First-principles data

Compound; Symmetry; Theory; Result
Ag2CdSe2; P-3m1; r2SCAN+rVV10; "cell volume 108.5 Å³; number of atoms in the cell 5"
CdPbAgNaCl6; R3; DFT-PBEsol; "conventional cell volume (hexagonal axes) 767.5 Å³; number of formula units Z 3"
B4N2AsP; Pm; DFT-r2SCAN; unit-cell volume (Z = 1) 72.70 Å³
Li3SbO4; P-43n; MACE-MPA-0 (machine-learned potential); "volume of the unit cell 186.4 Å³; number of atoms in the cell 16"
In2B2N3As; Imm2; PET-OMat-S (machine-learned potential); "cell volume V 218.8 Å³; number of atoms in the cell 16"
cubic K2PtBr6; Fm-3m; DFT-PBE; "unit-cell volume 1179 Å³; number of atoms in the cell 36"
TiPdCu; I4mm; DFT-r2SCAN; "unit cell volume (6 atoms) 85.22 Å³; volume per atom 14.20 Å³"
Na4AsI; I4/mmm; revTPSS; "unit cell volume 382.9 Å³; number of formula units Z 2"
OsIrSe4; P2/m; rVV10; "unit cell volume 127.3 Å³; number of atoms in the cell 6"
ReTe2; P-1; r2SCAN+rVV10; "unit cell volume 313.2 Å³; number of atoms in the cell 12; volume per atom 26.10 Å³"
In3GaAl2Sb6; Pmm2; SevenNet-0 (machine-learned potential); cell volume (12 atoms) 399.9 Å³
ordered Mg0.75Zn0.25O; Pm-3m; rigid-ion Morse (force field); volume of the conventional unit cell (8 atoms) 75.28 Å³
Al4Ni2IrRu; Pmm2; DFT-r2SCAN; "unit-cell volume (Z = 1) 100.8 Å³; volume per atom 12.60 Å³"
WVB; Cmcm; DFT-PBE; unit cell volume (12 atoms) 138.1 Å³
YGe2SbTe5; P3m1; rev-vdW-DF2; "unit cell volume 272.6 Å³; number of formula units Z 1"
Cd2TeO5; P2_1/c; DFT-r2SCAN; "unit cell volume 410.6 Å³; number of atoms in the cell 32"